- Rh3In (space group I4/mmm): PBEsol volume of the conventional unit cell 118.6 Å³, number of formula units Z 2
- magnesium titanium carbide MgTi2C (space group R-3m, no. 166): AM05 volume of the conventional unit cell (hexagonal axes, Z = 3) 181.3 Å³, volume per atom 15.11 Å³